| Compound | Space group | Theory | Vibrational Helmholtz energy A$_{vib}$ at 50 K [meV per atom] | Vibrational Helmholtz energy A$_{vib}$ at 100 K [meV per atom] | Vibrational Helmholtz energy A$_{vib}$ at 200 K [meV per atom] | Vibrational Helmholtz energy A$_{vib}$ at 298 K [meV per atom] | Vibrational Helmholtz energy A$_{vib}$ at 600 K [meV per atom] | Vibrational Helmholtz energy A$_{vib}$ at 1000 K [meV per atom] |
|---|---|---|---|---|---|---|---|---|
| As$_2$CaGa$_2$O$_7$ | R32 | DFT-r2SCAN | 66 | 63 | 52 | 33 | -62 | -243 |
| Bi$_6$CoO$_{16}$S$_2$ | C2 | r²SCAN+U | 67 | 64 | 49 | 27 | -76 | -267 |
| Gd$_3$O$_7$Os | Amm2 | DFT-r2SCAN | 58 | 56 | 44 | 24 | -76 | -264 |
| InSiTe3 | C2/m | r²SCAN+rVV10 | 25 | 19 | -8 | -46 | -205 | -475 |
| Ca2SnVO6 | P21/c | r²SCAN+U | 64 | 63 | 55 | 40 | -45 | -212 |
| CoMnSiTi | F-43m | DFT-r2SCAN | 53 | 52 | 45 | 28 | -61 | -237 |
| Ba$_2$CuO$_6$Os | I4/mmm | DFT-r2SCAN | 49 | 47 | 33 | 10 | -98 | -300 |
| K2PtC2 | P-3m1 | DFT-r2SCAN | 59 | 54 | 34 | 4 | -124 | -349 |
| Sr2YSbO6 | R-3 | DFT-r2SCAN | 57 | 55 | 42 | 22 | -79 | -269 |
| CaIn$_2$ | P6$_3$/mmc | DFT-r2SCAN | 21 | 16 | -10 | -47 | -205 | -475 |
| CrGeO$_5$Y | Pbam | r²SCAN+U | 74 | 74 | 67 | 53 | -22 | -177 |
| Fe$_5$Ga | Cmmm | DFT-r2SCAN | 38 | 36 | 23 | -1 | -115 | -326 |
| RbBiF$_6$ (rubidium hexafluorobismuthate) | R-3 | DFT-r2SCAN | 42 | 37 | 17 | -12 | -143 | -374 |
| I$_2$O$_8$RbV | P-1 | DFT-r2SCAN | 64 | 61 | 47 | 25 | -78 | -270 |
| BaS$_3$Sn | Pnma | r²SCAN+rVV10 | 33 | 29 | 10 | -19 | -151 | -385 |
| gallogermanate iodide sodalite (Ga$_3$Ge$_3$INa$_4$O$_{12}$) | - | DFT-r2SCAN | 65 | 63 | 50 | 30 | -67 | -252 |
| Rb2WBr6 | C2/m | r²SCAN+U+rVV10 | 16 | 6 | -28 | -74 | -258 | -563 |
| melilite-type Be$_2$GeLa$_2$O$_7$ | - | DFT-r2SCAN | 77 | 76 | 68 | 54 | -24 | -181 |
| Zr2Si | I4/mcm | DFT-r2SCAN | 39 | 37 | 24 | 0.0 | -114 | -324 |
| Ga$_2$S$_2$Se | Imm2 | DFT-r2SCAN | 38 | 34 | 17 | -10 | -135 | -359 |
| O$_6$PbRaSi$_2$ | Cmcm | DFT-r2SCAN | 77 | 74 | 61 | 41 | -53 | -231 |
| AuGaS$_2$ | R-3m | DFT-r2SCAN | 36 | 31 | 11 | -19 | -152 | -388 |
| Np(P2S6)2 | I41/a | DFT-r2SCAN | 49 | 46 | 30 | 5 | -110 | -319 |
| cubic dicalcium silicide | - | DFT-r2SCAN | 32 | 29 | 13 | -15 | -143 | -371 |
| Cu(HSeO$_3$)$_2$·2H$_2$O | P2$_1$/c | r²SCAN+rVV10 | 153 | 152 | 144 | 130 | 60 | -78 |
| BaCoO$_7$P$_2$ | P-1 | r²SCAN+U | 87 | 85 | 75 | 59 | -22 | -182 |
| τ-zirconium hydrogen phosphate | - | DFT-r2SCAN | 125 | 124 | 115 | 101 | 30 | -114 |
| GeMnSe$_3$ | R-3 | r²SCAN+rVV10 | 27 | 22 | 0.0 | -34 | -180 | -433 |
| Ca4As2Te | Fd-3m | r²SCAN+rVV10 | 27 | 22 | -1 | -34 | -180 | -433 |
| MnRh$_2$S$_4$ | Fd-3m | DFT-r2SCAN | 46 | 44 | 33 | 12 | -92 | -288 |
| F$_3$Ga$_2$O$_9$P$_3$ | P6$_3$/m | DFT-r2SCAN | 92 | 90 | 82 | 67 | -9 | -160 |
| CH$_3$KN$_2$O | Pbca | r²SCAN+rVV10 | 185 | 184 | 175 | 163 | 100 | -24 |